Computed values

Q: What does Boltzmann transport at a constant relaxation time (r2SCAN's bands fitted to HSE06's, with spin-orbit coupling) give for Cs₂NiTe₂ in Pnnm, no. 58?
A: The hole conductivity effective mass at p = 10²¹ cm⁻³ and 600 K is 2.85 m0, the S (p-type, 10²¹ cm⁻³, 600 K, constant τ) is 97 μV K⁻¹, the n-type power factor anisotropy at 600 K (best-axis peak over worst-axis value at the same doping) is 142.0, the ratio of the maximum p-type power factor along the best axis to the worst-axis power factor at the same carrier concentration and 600 K is 1000, the Nv*K* at 600 K for an electron density of 10²¹ cm⁻³ is 4.5 and the p-type Fermi surface complexity factor Nv*K* (10²¹ cm⁻³, 600 K) is 0.5.